Calculated properties

| formula | symmetry | functional | remark | result | experiment |
|---|---|---|---|---|---|
| Ag2NiAlF7 weberite | - | r2SCAN+U | - | hydrostatic pressure coefficient of the energy gap -19.1 meV/GPa; theoretical dE_g/d ln V 1.72 eV; theoretical hydrostatic deformation potential of the lowest direct gap (dE/d ln V) 1.60 eV; fractional change in magnetic moment per fractional change in volume -0.01; K 90.0 GPa | - |
| C5 Cl5 N1 | Pc | r2SCAN+rVV10 | - | hydrostatic pressure coefficient of the energy gap -112 meV/GPa; theoretical dE_g/d ln V 1.45 eV; theoretical hydrostatic deformation potential of the lowest direct gap (dE/d ln V) 1.45 eV; K 13.0 GPa | - |
| Br1 Cl4 K5 | C2/m | r2SCAN+rVV10 | - | hydrostatic pressure coefficient of the energy gap 158 meV/GPa; theoretical dE_g/d ln V -3.18 eV; theoretical hydrostatic deformation potential of the lowest direct gap (dE/d ln V) -3.18 eV; K 20.2 GPa | - |
| zinc-blende CdSe | F-43m | r2SCAN+rVV10 | - | hydrostatic pressure coefficient of the energy gap 40.1 meV/GPa; theoretical dE_g/d ln V -2.17 eV; theoretical hydrostatic deformation potential of the lowest direct gap (dE/d ln V) -2.17 eV; K 54.1 GPa | pressure slope of the gap = 58 meV/GPa (zincblende); CdSe (P63mc): bulk modulus = 53 GPa |
| Ba3 Mg1 O6 Rh1 | R-3c | DFT-r2SCAN | - | hydrostatic pressure coefficient of the energy gap -9.5 meV/GPa; theoretical dE_g/d ln V 1.02 eV; theoretical hydrostatic deformation potential of the lowest direct gap (dE/d ln V) 0.50 eV; fractional change in magnetic moment per fractional change in volume 0.13; K 108 GPa | - |
| O7 Pb1 Ti3 | P21/m | DFT-r2SCAN | - | hydrostatic pressure coefficient of the energy gap -7.4 meV/GPa; theoretical dE_g/d ln V 1.09 eV; K 147 GPa | - |
| quadruple perovskite TbCu3Fe4O12 | - | r2SCAN+U | 4f levels left out; 4f moments left out | hydrostatic pressure coefficient of the energy gap -7.0 meV/GPa; theoretical dE_g/d ln V 1.48 eV; theoretical hydrostatic deformation potential of the lowest direct gap (dE/d ln V) 1.66 eV; fractional change in magnetic moment per fractional change in volume 0.14; K 212 GPa | - |
| Fe1 Ir1 O6 Y1 | P-31c | r2SCAN+U | - | hydrostatic pressure coefficient of the energy gap -7.4 meV/GPa; theoretical dE_g/d ln V 1.21 eV; theoretical hydrostatic deformation potential of the lowest direct gap (dE/d ln V) 0.84 eV; fractional change in magnetic moment per fractional change in volume 0.21; K 164 GPa | - |
| Ba3Sc2Ge4O14 | C2 | DFT-r2SCAN | - | hydrostatic pressure coefficient of the energy gap 49.3 meV/GPa; theoretical dE_g/d ln V -4.67 eV; theoretical hydrostatic deformation potential of the lowest direct gap (dE/d ln V) -4.58 eV; K 94.7 GPa | - |
| Ba1 Cu1 F1 S1 | P4/nmm | DFT-r2SCAN | - | hydrostatic pressure coefficient of the energy gap -0.7 meV/GPa; theoretical dE_g/d ln V 0.05 eV; theoretical hydrostatic deformation potential of the lowest direct gap (dE/d ln V) 0.05 eV; K 66.8 GPa | - |
| Co3CrO8 | C2/m | r2SCAN+U+rVV10 | - | hydrostatic pressure coefficient of the energy gap -7.7 meV/GPa; theoretical dE_g/d ln V 0.37 eV; theoretical hydrostatic deformation potential of the lowest direct gap (dE/d ln V) 0.09 eV; fractional change in magnetic moment per fractional change in volume 0.17; K 47.8 GPa | - |
| K2SnSi3O9 | P63/m | DFT-r2SCAN | - | hydrostatic pressure coefficient of the energy gap 78.3 meV/GPa; theoretical dE_g/d ln V -6.10 eV; theoretical hydrostatic deformation potential of the lowest direct gap (dE/d ln V) -5.64 eV; K 77.8 GPa | - |
| LiAlI4 | I-4 | r2SCAN+rVV10 | - | hydrostatic pressure coefficient of the energy gap -178 meV/GPa; theoretical dE_g/d ln V 1.69 eV; theoretical hydrostatic deformation potential of the lowest direct gap (dE/d ln V) 1.29 eV; K 9.5 GPa | - |
| KBrF6 | R-3m | DFT-r2SCAN | - | hydrostatic pressure coefficient of the energy gap -37.2 meV/GPa; theoretical dE_g/d ln V 0.77 eV; theoretical hydrostatic deformation potential of the lowest direct gap (dE/d ln V) 0.80 eV; K 20.7 GPa | - |
| Co1 Ni1 O6 Y2 | P21/c | r2SCAN+U | - | hydrostatic pressure coefficient of the energy gap 6.9 meV/GPa; theoretical dE_g/d ln V -1.32 eV; theoretical hydrostatic deformation potential of the lowest direct gap (dE/d ln V) -1.59 eV; fractional change in magnetic moment per fractional change in volume 0.70; K 192 GPa | - |
| Ge1 Sn1 Te2 | R3m | r2SCAN+rVV10 | - | hydrostatic pressure coefficient of the energy gap -107 meV/GPa; theoretical dE_g/d ln V 2.63 eV; theoretical hydrostatic deformation potential of the lowest direct gap (dE/d ln V) 1.47 eV; K 24.7 GPa | - |